Formula; Space group; Functional; Remark; Result
BaSr2V6O15; C2; r²SCAN; -; total spin moment 0.02 μB/formula unit
Fe3Si; Fm-3m; RPBE; -; magnetic moment 5.17 μB per formula unit
Ta2NbFe8Ga; P3m1; r²SCAN; -; net moment 15.97 μB/formula unit
RbKLi2Mn4As4; P4/nmm; r²SCAN; -; total spin moment 0.00 μB per formula unit
SrBe2F6; I4/mcm; HSE; -; magnetic moment per formula unit 0.00 μB
monoclinic V6C5; C2/m; r²SCAN; -; magnetic moment 0.00 μB per formula unit
NaGa3N3H; P3m1; HSE; -; net magnetic moment 0.00 μB per formula unit
CoB2O4F; P32; PBE+U; another spin order may be lower; total magnetization per formula unit 2.0 Bohr magnetons
Eu2CoH6Cl; R-3m; r²SCAN; -; total magnetization per formula unit 14.0 Bohr magnetons
Fe3Co3Pd; I4mm; GGA-PBEsol; another spin order may be lower; net moment per formula unit 13.35 μB
Mg2Zn3TeS4; P2_1; r²SCAN; -; total magnetic moment 0.00 μB/formula unit
FeOF; Imma; r2SCAN+U; -; magnetic moment per formula unit 0.00 μB
SrCoF5; C2/c; PBE+U; -; total magnetic moment 0.00 μB per formula unit
K2Sr3O4; P-3m1; r²SCAN; -; total magnetic moment 0.00 μB per formula unit
LiAgVF6; P312; vdW-DF-cx; another spin order may be lower; total spin moment 1.00 μB/formula unit
Ce3MnBi5; P63/mcm; GGA-PBE; -; magnetic moment per formula unit 6.33 μB
TbScSe2; Fd-3m; r²SCAN; 4f moments left out; total spin moment per formula unit 0.00 μB
CuGaCl4; I-4; r²SCAN; -; net magnetic moment 0.00 μB per formula unit
K2VF7; Cmme; r2SCAN+rVV10; -; net magnetic moment 0.00 μB/formula unit
Re2GaGe2Si; P4mm; r²SCAN; -; total magnetic moment 0.00 μB per formula unit
Na3Ca2EuBiSb2; Amm2; r2SCAN+rVV10; -; total spin moment per formula unit 7.00 μB
LaSbTe; Pnma; r2SCAN+rVV10; -; total spin moment per formula unit 0.00 μB
Mn5CrO6; P4_2/mmc; r2SCAN+U; -; total magnetic moment 0.00 μB/formula unit
AuSbF2; P-1; r2SCAN+rVV10; -; magnetic moment 0.00 μB per formula unit
Hg3Bi4Sb2; P-3m1; r2SCAN+rVV10; -; magnetic moment 0.00 μB per formula unit
TaFeAs; Pnma; r²SCAN; -; net moment per formula unit 0.00 μB
BaAg2As2; I4/mmm; r2SCAN+rVV10; -; total magnetic moment 0.00 μB per formula unit
LaNi2B2C; I4/mmm; GGA-PBE; -; total magnetic moment per formula unit 0.00 μB
LiIn2I3; Pnma; r²SCAN; -; total magnetic moment 0.00 μB per formula unit
SnTa2O6; P-31m; r2SCAN+rVV10; -; net magnetic moment 0.00 μB/formula unit
LiMgZrTaN4; C2; r²SCAN; -; magnetic moment 0.00 μB/formula unit
Na2(BF4)(BH4); C2; r²SCAN; -; magnetic moment 0.00 μB/formula unit